Cr2(PO4)I in P21/c was studied in r2SCAN+U, where its energy above the convex hull equals 24 meV/atom, its calculated density equals 4.38 g/cm³ and its ΔHf (incl. SOC) equals -1.972 eV/atom.

Within r2SCAN+rVV10, Cd3In2Se3S3 in R3 is found to have an energy above the convex hull of 62 meV/atom, a cohesive energy per atom of 3.13 eV/atom and a calculated density of 4.90 g/cm³.

Within r2SCAN+rVV10, C10H8ClN3O2Zn in P-1 is found to have an energy above the convex hull of 219 meV/atom, a cohesive energy per atom of 5.02 eV/atom and a calculated density of 1.95 g/cm³.

Within r2SCAN+rVV10, KC6HO4Cl2·2H2O in P2_1/c is found to have an energy above the convex hull of 228 meV/atom, a cohesive energy per atom of 4.75 eV/atom and a calculated density of 2.06 g/cm³.

LiTaTe3O12 in P1 was studied in r2SCAN meta-GGA, where its energy above the convex hull equals 4 meV/atom, its cohesive energy per atom equals 4.50 eV/atom, its calculated density equals 6.46 g/cm³ and its ΔHf (incl. SOC) equals -1.524 eV/atom.

Rb2CuHgBr6 in P21/c was studied in r2SCAN+U+rVV10, where its energy above the convex hull equals 11 meV/atom, its calculated density equals 4.84 g/cm³ and its ΔHf (incl. SOC) equals -1.102 eV/atom.

Within r2SCAN+rVV10, C4H4N6 in Fdd2 is found to have an energy above the convex hull of 451 meV/atom, a cohesive energy per atom of 4.65 eV/atom and a calculated density of 1.59 g/cm³.

RbNaPu2I8 in P2/m was studied in r2SCAN+U, where its energy above the convex hull equals 51 meV/atom and its calculated density equals 4.73 g/cm³.

Within r2SCAN+rVV10, LaI2Cl in Cmcm is found to have an energy above the convex hull of 29 meV/atom, a cohesive energy per atom of 4.23 eV/atom, a calculated density of 4.89 g/cm³ and a ΔHf (incl. SOC) of -2.102 eV/atom.

KCeCdBr6 in P-31c was studied in r2SCAN+U, where its energy above the convex hull equals 33 meV/atom and its calculated density equals 3.83 g/cm³.

Cs3Na2PuCl9 in P-3m1 was studied in r2SCAN+U, where its energy above the convex hull equals 28 meV/atom and its calculated density equals 3.47 g/cm³.

Tl3InBr6 in P4_2/m was studied in r2SCAN+rVV10, where its energy above the convex hull equals 0.0 meV/atom, its cohesive energy per atom equals 2.86 eV/atom, its calculated density equals 6.42 g/cm³ and its ΔHf (incl. SOC) equals -0.940 eV/atom.

Cs3NdSb2O6 in P-3m1 was studied in r2SCAN meta-GGA (remark: 4f levels left out), where its energy above the convex hull equals 0.0 meV/atom, its calculated density equals 5.28 g/cm³ and its ΔHf (incl. SOC) equals -2.097 eV/atom.

Within r2SCAN meta-GGA, Li2PbPuS4 in P2/m is found to have an energy above the convex hull of 42 meV/atom, a cohesive energy per atom of 4.01 eV/atom, a calculated density of 5.64 g/cm³ and a ΔHf (incl. SOC) of -1.340 eV/atom.

Na3P3O6N3H3·H2O in C2 was studied in r2SCAN meta-GGA, where its energy above the convex hull equals 27 meV/atom, its cohesive energy per atom equals 4.39 eV/atom and its calculated density equals 2.40 g/cm³.

CaGe2NbO7 in C2 was studied in r2SCAN meta-GGA, where its energy above the convex hull equals 105 meV/atom, its cohesive energy per atom equals 5.66 eV/atom and its calculated density equals 4.50 g/cm³.

Sr2DyBiO6 in R-3 was studied in r2SCAN meta-GGA (remark: 4f levels left out), where its energy above the convex hull equals 16 meV/atom, its calculated density equals 7.14 g/cm³ and its ΔHf (incl. SOC) equals -2.623 eV/atom.

Within r2SCAN+rVV10, Rb2TbErTe4 in P2/m (remark: 4f levels left out) is found to have an energy above the convex hull of 0.0 meV/atom and a calculated density of 5.74 g/cm³.

Within r2SCAN meta-GGA, Pd2VO6 in P4_2/mnm is found to have an energy above the convex hull of 48 meV/atom, a cohesive energy per atom of 4.53 eV/atom and a calculated density of 6.42 g/cm³.

BaCuFeCmO5 in P4mm was studied in r2SCAN+U, where its energy above the convex hull equals 0.0 meV/atom, its calculated density equals 8.14 g/cm³, its net magnetisation equals 0.00 μB per formula unit and its ΔHf (incl. SOC) equals -2.387 eV/atom.

SrNi2Sn2O7 in I4/mmm was studied in r2SCAN+U, where its energy above the convex hull equals 73 meV/atom, its calculated density equals 6.44 g/cm³ and its ΔHf (incl. SOC) equals -1.897 eV/atom.

K3Mo2O6F3 in P6_3/mmc was studied in r2SCAN meta-GGA, where its energy above the convex hull equals 0.0 meV/atom, its cohesive energy per atom equals 4.91 eV/atom and its calculated density equals 3.44 g/cm³.

Within r2SCAN meta-GGA, GaP2O6F in C2/c is found to have an energy above the convex hull of 73 meV/atom, a cohesive energy per atom of 5.06 eV/atom and a calculated density of 3.21 g/cm³.

Within r2SCAN meta-GGA, NaLaNb4O12 in I4/mmm is found to have an energy above the convex hull of 35 meV/atom, a cohesive energy per atom of 6.61 eV/atom and a calculated density of 4.93 g/cm³.